First-principles data

- Al2CO (space group R-3m): r²SCAN+rVV10 unit cell volume (hexagonal axes) 236.8 Å³, number of atoms in the cell 24
- NbCuIn2 (space group P4/mmm): r²SCAN+SOC unit cell volume 71.89 Å³, number of formula units Z 1
- skutterudite EuFe4P12: r2SCAN meta-GGA unit cell volume (Z = 2) 472.6 Å³
- Ba2TiRuO6 (space group P4/mmm): DFT (PBEsol) unit cell volume 124.6 Å³, number of formula units Z 1
- ZnInGaSe4 (space group I-4): r²SCANh unit cell volume 363.4 Å³, number of formula units Z 2
- TlTaO3 (space group Pm-3m): DFT (PBEsol) unit cell volume (Z = 1) 65.60 Å³
- Ba2PaScAs4 (space group P2/m): r²SCAN+rVV10 unit cell volume (Z = 1) 228.4 Å³
- Cu5AuAs2 (space group I4/mmm): r2SCAN meta-GGA unit cell volume (16 atoms) 386.4 Å³
- ScIr2AuB2 (space group Cmmm): r²SCAN+D3(BJ)-ATM unit cell volume 162.3 Å³, number of formula units Z 2
- Li2CrCl6 (space group P-31m): r²SCAN+rVV10 unit cell volume 172.2 Å³, number of formula units Z 1
- YCoHfN3 (space group Pmmn): r2SCAN meta-GGA unit cell volume 276.0 Å³, number of atoms in the cell 24
- Zn12HfTi23O60 (space group Cm): r2SCAN meta-GGA unit cell volume (Z = 2) 2556 Å³, volume per atom 13.31 Å³